{"compound": "Ca2Au4ZnGaIn2", "space_group": "C222", "method": "MACE-MPA-0 (machine-learned potential)", "remark": "without LO-TO splitting", "top zone-centre optical mode [1/cm]": 165}